First-principles data

Within BSE on r2SCAN, monoclinic F5 H4 N1 O2 [No. 5] is found to have a X-ray linear dichroism (XLD) at the nitrogen K edge of 22.801 Mb and an E_CBM − E_peak for the first N K-edge XANES peak (BSE) of 9.3 eV.

HCN [Imm2] was studied in BSE on r2SCAN, where its X-ray linear dichroism (XLD) at the nitrogen K edge equals 15.862 Mb and its E_CBM − E_peak for the first N K-edge XANES peak (BSE) equals 6.2 eV.

Within BSE on r2SCAN, triclinic F6 H3 N1 [No. 1] is found to have a X-ray linear dichroism (XLD) at the nitrogen K edge of 19.109 Mb and an E_CBM − E_peak for the first N K-edge XANES peak (BSE) of 9.3 eV.